Simulation summary

Q: What does BEEF-vdW give for Ag2 Al1 Y1 (Fm-3m)?
A: The cell volume (16 atoms) is 325.7 Å³.

Task: estimate the vdW-DF-cx result for Ba2 Ca1 Cd1 Sr1 (P4/mmm).
Answer: unit cell volume 243.3 Å³, number of atoms in the cell 5 and volume per atom 48.65 Å³